1. MgGaAlSeSTe2 in P1, +1% biaxial strain in the (010) plane: r²SCAN (remark: without LO-TO splitting) highest-frequency Γ mode without LO–TO splitting 398 cm^-1
2. Bi4Te4SeS in P2/m, no. 10, on the lattice of Sn4Te4SeS: LDA (remark: without LO-TO splitting) highest-frequency Γ mode without LO–TO splitting 198 cm^-1